We ran r2SCAN on Sc2Au3Ga5 (space group Cmc21, orthorhombic) and found that its number of electrons in occupied 3d states per Sc atom is 1.9, its occupied Sc 3d band center relative to the Fermi level is -2.11 eV, its number of electrons in occupied 5d states per Au atom is 9.5, its occupied Au 5d band center relative to the Fermi level is -5.75 eV, its number of electrons in occupied 4s states per Ga atom is 1.2 and its occupied Ga 4s band center relative to the Fermi level is -6.76 eV.
When Ti3MoMn (space group Cmcm) is calculated with r2SCAN, the number of electrons in occupied 3d states per Ti atom is 2.9, the occupied Ti 3d band center relative to the Fermi level is -1.45 eV, the number of electrons in occupied 4d states per Mo atom is 5.6, the occupied Mo 4d band center relative to the Fermi level is -1.76 eV, the number of electrons in occupied 3d states per Mn atom is 5.6 and the occupied Mn 3d band center relative to the Fermi level is -2.97 eV.
We ran r2SCAN on Sc2Pt2Bi (space group P4/mbm, tetragonal) and found that its number of electrons in occupied 3d states per Sc atom is 1.8, its occupied Sc 3d band center relative to the Fermi level is -2.72 eV, its number of electrons in occupied 5d states per Pt atom is 9.0, its occupied Pt 5d band center relative to the Fermi level is -3.55 eV, its number of electrons in occupied 6s states per Bi atom is 1.8 and its occupied Bi 6s band center relative to the Fermi level is -11.39 eV.
When LaRh2SbAs (space group P4/nmm) is calculated with r2SCAN, the number of electrons in occupied 4p states per As atom is 3.4 and the occupied As 4p band center relative to the Fermi level is -4.04 eV.
We ran r2SCAN on SrPdSn3 (space group I4mm, tetragonal) and found that its number of electrons in occupied 4d states per Pd atom is 9.4, its occupied Pd 4d band center relative to the Fermi level is -3.60 eV, its number of electrons in occupied 5s states per Sn atom is 1.6, its occupied Sn 5s band center relative to the Fermi level is -7.27 eV, its number of electrons in occupied 5p states per Sn atom is 2.8 and its occupied Sn 5p band center relative to the Fermi level is -3.01 eV.
We ran r2SCAN on BaCaLaBiO6 (space group P-1, triclinic) and found that its number of electrons in occupied 6s states per Bi atom is 1.0, its band center ε_6s − E_VBM of occupied Bi states is -7.93 eV, its number of electrons in occupied 6p states per Bi atom is 1.1, its band center ε_6p − E_VBM of occupied Bi states is -3.32 eV, its number of electrons in occupied 2p states per O atom is 5.0 and its band center ε_2p − E_VBM of occupied O states is -1.29 eV.
We ran r2SCAN on SrAg9Zn2 (space group I41/amd) and found that its number of electrons in occupied 4d states per Ag atom is 9.9, its occupied Ag 4d band center relative to the Fermi level is -4.96 eV, its number of electrons in occupied 3d states per Zn atom is 10 and its occupied Zn 3d band center relative to the Fermi level is -7.72 eV.
When Hf3Mo2Pd (space group Cmmm, orthorhombic) is calculated with r2SCAN, the number of electrons in occupied 5d states per Hf atom is 2.9, the occupied Hf 5d band center relative to the Fermi level is -1.91 eV, the number of electrons in occupied 4d states per Mo atom is 5.5, the occupied Mo 4d band center relative to the Fermi level is -1.47 eV, the number of electrons in occupied 4d states per Pd atom is 9.1 and the occupied Pd 4d band center relative to the Fermi level is -3.85 eV.